Calculated properties

In4S2Te3Se (space group P1, #1), under biaxial strain of +1% in the (010) plane / DFT (r2SCAN) (remark: without LO-TO splitting) / highest-frequency Γ mode without LO–TO splitting 336 cm-1
Mg3GeN (space group Pm-3m, #221) / DFT (r2SCAN) / width of the spectral range with hyperbolic behavior 0.00 eV / C* (CIE L*C*h) 32 / CIE 1976 lightness (L*) 49 / redness (a*) 31 / CIELAB yellow-blue coordinate b* -9 / smallest principal plasma frequency ħω_p 4.20 eV